Simulation summary

| Crystal | Space group | Theory | Vibrational Helmholtz free energy at 50 K [meV atom⁻¹] | Vibrational Helmholtz free energy at 100 K [meV atom⁻¹] | Vibrational Helmholtz free energy at 200 K [meV atom⁻¹] | Vibrational Helmholtz free energy at 298 K [meV atom⁻¹] | Vibrational Helmholtz free energy at 600 K [meV atom⁻¹] | Vibrational Helmholtz free energy at 1000 K [meV atom⁻¹] |
|---|---|---|---|---|---|---|---|---|
| K2Na4Be2O5 | P42/mnm | r2SCAN meta-GGA | 64 | 62 | 51 | 33 | -61 | -241 |